Simulation summary

According to WC, cubic FeCo2Pb (space group Fm-3m) has a net moment per formula unit of 5.65 μB.